DFT results

r2SCAN shifted to the HSE06 gap gives O6 Pb2 Pu1 Sr1 in C2/m a long-wavelength index of refraction of 2.15, a clamped-ion dielectric permittivity ε(∞) of 4.61, a RI at 589 nm of 2.23, a Δn (long-wavelength limit) of 0.128, an optical birefringence at 589 nm of 0.137 and a constringence of 15.
r2SCAN shifted to the HSE06 gap predicts that K2LaBiO4 in P2/m has a long-wavelength index of refraction of 2.06, a clamped-ion dielectric permittivity ε(∞) of 4.26, a RI at 589 nm of 2.14, a Δn (long-wavelength limit) of 0.146, an optical birefringence at 589 nm of 0.162 and a constringence of 19.